Simulation summary

crystal, space group, functional, result
Lu4Zr3O12, P1, r2SCAN meta-GGA, electron-phonon contribution to the band gap temperature coefficient at 300 K (fixed lattice) -0.81 meV/K; constant-volume zero-point band-gap renormalisation -810 meV; vibrational correction to the static bandgap at 300 K without lattice expansion -940 meV
ordered In0.25Ga0.75N, Cm, r2SCAN meta-GGA, electron-phonon contribution to the band gap temperature coefficient at 300 K (fixed lattice) -0.26 meV/K; constant-volume zero-point band-gap renormalisation -155 meV; vibrational correction to the static bandgap at 300 K without lattice expansion -201 meV
tetragonal BaWO4, -, r2SCAN meta-GGA, temperature coefficient of the band gap at 300 K -1.56 meV/K; band gap ZPR -658 meV; band-gap renormalisation ΔEg at T = 300 K -958 meV; temperature-induced bandgap shift from 0 K to 300 K -300 meV; average electronic dielectric constant 3.30
scheelite-type CaMoO4, -, r2SCAN meta-GGA, slope of Eg(T) at 300 K from lattice expansion alone 0.04 meV/K; lattice expansion contribution to the zero-point renormalization of the band gap 7 meV; thermal expansion (TE) correction to the static-lattice bandgap at 300 K 14 meV
Mg3V2O8, Cmce, r2SCAN meta-GGA, temperature coefficient of the band gap at 300 K -0.80 meV/K; band gap ZPR -843 meV; band-gap renormalisation ΔEg at T = 300 K -954 meV; temperature-induced bandgap shift from 0 K to 300 K -111 meV; average electronic dielectric constant 3.60
anhydrite (CaSO4), Cmcm, r2SCAN meta-GGA, slope of Eg(T) at 300 K from lattice expansion alone -0.25 meV/K; lattice expansion contribution to the zero-point renormalization of the band gap -56 meV; thermal expansion (TE) correction to the static-lattice bandgap at 300 K -106 meV
CsAgSe4, P212121, r2SCAN meta-GGA, electron-phonon contribution to the band gap temperature coefficient at 300 K (fixed lattice) -0.98 meV/K; constant-volume zero-point band-gap renormalisation -117 meV; vibrational correction to the static bandgap at 300 K without lattice expansion -346 meV
Ca2SiS4, Pnma, r2SCAN meta-GGA, electron-phonon contribution to the band gap temperature coefficient at 300 K (fixed lattice) -0.70 meV/K; constant-volume zero-point band-gap renormalisation -257 meV; vibrational correction to the static bandgap at 300 K without lattice expansion -383 meV
Hf2TiO6, P42/mnm, r2SCAN meta-GGA, electron-phonon contribution to the band gap temperature coefficient at 300 K (fixed lattice) -0.31 meV/K; constant-volume zero-point band-gap renormalisation -586 meV; vibrational correction to the static bandgap at 300 K without lattice expansion -623 meV
cubic BAs, F-43m, r2SCAN meta-GGA, electron-phonon contribution to the band gap temperature coefficient at 300 K (fixed lattice) -0.18 meV/K; constant-volume zero-point band-gap renormalisation -98 meV; vibrational correction to the static bandgap at 300 K without lattice expansion -124 meV
ZnAl2O4 spinel, Fd-3m, r2SCAN meta-GGA, slope of Eg(T) at 300 K from lattice expansion alone -0.14 meV/K; lattice expansion contribution to the zero-point renormalization of the band gap -72 meV; thermal expansion (TE) correction to the static-lattice bandgap at 300 K -90 meV
rhombohedral Al4C3, -, r2SCAN meta-GGA, temperature coefficient of the band gap at 300 K -0.36 meV/K; band gap ZPR -245 meV; band-gap renormalisation ΔEg at T = 300 K -301 meV; temperature-induced bandgap shift from 0 K to 300 K -56 meV; average electronic dielectric constant 7.20
stannite Cu2HgGeS4, I-42m, r2SCAN meta-GGA, electron-phonon contribution to the band gap temperature coefficient at 300 K (fixed lattice) 0.02 meV/K; constant-volume zero-point band-gap renormalisation -33 meV; vibrational correction to the static bandgap at 300 K without lattice expansion -17 meV